Simulation summary

* Sr$_2$GdMoO$_6$ (space group P2$_1$/c, no. 14): r2SCAN+U average volume per atom 14.2 Å³/atom
* diamond cubic silicon, substitutional Ba dopant (Ba$_{Si}$), in the growth limit that most favours this defect: r2SCAN with HSE06 band edges defect formation energy at the valence band maximum (q = +2) 4.20 eV, defect formation energy at the valence band maximum (q = +1) 4.23 eV, defect formation energy at the valence band maximum (q = 0) 4.65 eV, defect formation energy at the valence band maximum (q = -1) 5.63 eV, defect formation energy at the valence band maximum (q = -2) 7.00 eV
* bixbyite scandium oxide, Al-for-Sc substitution (Al$_{Sc}$): PBE0 trap level E$_t$ − E$_v$ (0/1+) 0.87 eV, trap level E$_t$ − E$_v$ (1-/0) 5.97 eV
* CsAmS$_2$ (space group R$\bar{3}$m, no. 166): r2SCAN+rVV10 bulk-to-shear modulus ratio 1.78, longitudinal wave velocity 3.48 km s⁻¹, shear sound velocity 1.97 km s⁻¹, Debye-averaged speed of sound 2.19 km s⁻¹, θ$_{Debye}$ 210 K, minimum lattice thermal conductivity 0.43 W/m·K
* Ba5La3S8 (space group R-3m): r2SCAN+rVV10 n(Ba 5p) per atom summed over filled states 6.0, Ba 5p-band center vs. E$_F$ (occupied states) -14.17 eV, n(La 5d) per atom summed over filled states 2.0, n(La 4f) per atom summed over filled states 0.2, La 4f-band center vs. E$_F$ (occupied states) -3.22 eV, n(S 3p) per atom summed over filled states 5.1
* magnesium imide (MgNH) (space group P6/m, no. 175): r2SCAN meta-GGA hole effective mass in the ab plane 30 m₀, effective hole mass along the crystallographic c axis 0.91 m₀
* Nb$_3$Ir (space group Pm$\bar{3}$n, no. 223), Al-for-Nb substitution (Al$_{Nb}$), 1 of 24 replaced: DFT (PBEsol) substitutional energy -0.19 eV
* Sb$_4$SiTe$_7$ (space group P$\bar{3}$m1, no. 164): HSE06 + SOC CBM effective mass 0.11 m₀
* ScNbCo$_2$ (space group P4/mmm, no. 123): r2SCAN meta-GGA bulk modulus B$_0$ 139 GPa
* majindeite (Mg$_2$Mo$_3$O$_8$), Mo antisite on the Mg site (Mo$_{Mg}$), Wyckoff 2b, x = 1/3, y = 2/3, z = 0.39, at the chemical potential limit most favourable to the defect: r2SCAN with HSE06 band edges (remark: further charges may be stable) defect formation energy at the valence band maximum (q = +3) -1.73 eV, defect formation energy at the valence band maximum (q = +2) -1.31 eV, defect formation energy at the valence band maximum (q = +1) -0.60 eV, defect formation energy at the valence band maximum (q = 0) 1.17 eV
* C$_8$H$_{10}$N$_2$O$_3$ (space group Cc, no. 9): r2SCAN+rVV10 shifted to the HSE06 gap long-wavelength index of refraction 1.77, clamped-ion dielectric permittivity ε(∞) 3.12, n at 589 nm 1.85, optical birefringence (λ → ∞) 0.389, birefringence Δn at 589 nm 0.515, constringence 10
* TiPd$_2$Cu$_2$ (space group C2/m, no. 12): r2SCAN meta-GGA product of resistivity and electron mean free path along the least favourable axis 15.6 ×10⁻¹⁶ Ω m²
* Co$_3$InSn$_5$ (space group C2/m, no. 12): r2SCAN meta-GGA ΔH$_f$ 0.08 eV atom⁻¹
* Pa2Os2In (space group P4/mbm): r2SCAN meta-GGA unscreened Drude plasma energy 3.30 eV, smallest principal Drude plasma energy ħω_p 3.00 eV, lowest plasmon excitation energy 16.22 eV, Q$_{LSP}$ (−ε′/ε″) at 633 nm 0.16, absorptance averaged over the solar spectrum in the opaque limit 36 %, luminous transmittance T$_{lum}$ for a 10 nm thin film 15 %
* cobalt tetraphosphide (CoP$_4$) (space group P2$_1$/c, no. 14): r2SCAN meta-GGA density of states at the Fermi level 0.056 per eV per atom
* Na$_2$AmAtO$_6$ (space group R$\bar{3}$, no. 148): r2SCAN meta-GGA E above hull 46 meV atom⁻¹, density ρ 7.07 g/cm3, formation energy with SOC -1.624 eV atom⁻¹
* La8CoNiRu2 (space group P2/m): r2SCAN meta-GGA ΔH$_f$ -0.18 eV atom⁻¹
* manganese bismuth telluride (Bi$_2$MnTe$_4$) (space group C2/m, no. 12): r2SCAN+rVV10 bulk-to-shear modulus ratio 2.23, longitudinal wave velocity 2.63 km s⁻¹, shear sound velocity 1.39 km s⁻¹, Debye-averaged speed of sound 1.56 km s⁻¹, θ$_{Debye}$ 146 K, minimum lattice thermal conductivity 0.30 W/m·K
* ZrTiC (space group C2/m, no. 12): PBEsol+DMFT at 600 K with a fixed double counting, paramagnetic charge gap of the paramagnetic DMFT solution 0.0 eV, m*/m$_{band}$ (DMFT) 1.10, γ per formula unit (DMFT) 5.1 mJ/(mol K²), largest unscreened (instantaneous) local moment along one axis within DMFT 1.56 μB, maximum single-axis long-lived local moment of the paramagnetic phase from DMFT 0.10 μB
* Mg$_2$ScTaO$_6$ (space group R3, no. 146): HSE06 hybrid DFT clamped-ion dielectric permittivity ε(∞) 3.78, optical refractive index 1.94, refractive index anisotropy (Δn) 0.028, normal-incidence reflectivity from ε$_∞$ 0.103, optical polarizability 12.6 Å³ per formula unit
* zirconium molybdate (ZrMo$_2$O$_8$) (space group C2/m, no. 12), T = 300 K: r2SCAN+rVV10 median phonon mean free path for heat conduction 7.9 nm, median v$_g$ (heat carriers) 2.4 km s⁻¹, median τ of heat-carrying phonons 3.2 ps
* Mo$_3$Ge(111) (Pm$\bar{3}$n) on Y$_2$SiO$_5$(10$\bar{1}$) (C2/c): r2SCAN+rVV10 shortest interatomic distance across the interface 1.99 Å, interface dipole (ID) 1.05 eV
* Zr$_3$Co$_2$Sn$_3$ (space group Cmcm, no. 63): r2SCAN meta-GGA ΔH$_f$ -0.40 eV atom⁻¹
* InSbSe (space group Pm), holes: HSE06 + SOC largest ratio of power factor to scattering time at 300 K 5.2 ×10¹⁰ W/(m K² s), largest ratio of power factor to scattering time at 600 K 13 ×10¹⁰ W/(m K² s), largest ratio of power factor to scattering time at 900 K 22 ×10¹⁰ W/(m K² s)